Simulation summary

[PET-OMAD-S (machine-learned potential)] MgAg₂In in Fm-3m: conventional cell volume (16 atoms) = 293.4 Å³, volume per atom = 18.34 Å³
[DFT-PBEsol] Al4P2AsSb in I-4: cell volume = 368.3 Å³, number of formula units Z = 2
[r²SCAN+D3(BJ)-ATM] calcium bromide in Fm-3m: volume of the unit cell = 356.6 Å³, number of formula units Z = 4, volume per atom = 29.72 Å³
[DFT-r2SCAN] Cu₂MgSiSeSTe₂ in Cm: volume of the unit cell (Z = 2) = 379.3 Å³
[BEEF-vdW] Nb₄GaC₂As in P-6m2: conventional cell volume (Z = 1) = 116.6 Å³
[DFT-r2SCAN] Na2Ni2B12O21 in C2/c: cell volume (148 atoms) = 1444 Å³, volume per atom = 9.760 Å³
[AM05] MgCd₄SeTe₄ in Imm2: conventional cell volume = 655.6 Å³, number of formula units Z = 2, volume per atom = 32.78 Å³
[PET-OMAD-S+D3(BJ) (machine-learned potential)] Li₂MgTiSe₄ in P2/m: unit cell volume (Z = 1) = 142.8 Å³, volume per atom = 17.85 Å³
[MACE-MPA-0 (machine-learned potential)] Rh₄Co₄Hg₄AlGa₃ in P-43m: volume of the conventional unit cell = 241.0 Å³, number of formula units Z = 1
[HSE06+D3] pseudobrookite-type magnesium dititanate: unit cell volume (32 atoms) = 352.6 Å³
[DFT-r2SCAN] Sc₄RhPd₃ in P4/mmm: unit cell volume (8 atoms) = 140.2 Å³
[MACE-MPA-0 (machine-learned potential)] Sc₄InAl in P-6m2: volume of the unit cell (6 atoms) = 134.3 Å³, volume per atom = 22.38 Å³